Calculated properties

At the DFT (PBEsol) level, YZnNiGe2 (space group I-4m2, tetragonal) shows a minimum optical phonon frequency ω_min at the Γ point (imaginary modes negative) of 55.99 1/cm.
According to r2SCAN meta-GGA, Y4TaN5 (space group I4) has an E_form of -1.78 eV/atom.
According to r2SCAN+rVV10, Be3SiAs2Te2 (space group P-4m2, tetragonal) has a K_0 of 73 GPa.
According to r2SCAN+rVV10, Bi(0001)/CrB-structured NbB(111) has a work of separation W_sep of 1.21 J m⁻², a work of adhesion (capped at twice the metal surface energy) of 0.62 J m⁻², an equilibrium wetting angle θ_eq of 0 deg and an interlayer distance at the interface of 2.28 Å.